| formula | symmetry | method | result |
|---|---|---|---|
| NaCr2Cl6 | C2/m | r2SCAN with spin–orbit coupling | magnetic anisotropy constant 0.054 MJ/m³; magnetic anisotropy energy 0.035 meV per magnetic atom; spin magnetisation 0.39 T |
| Al2MnGe | Cmcm | r2SCAN with spin–orbit coupling | magnetic anisotropy constant 0.12 MJ/m³; magnetic anisotropy energy 0.045 meV per magnetic atom |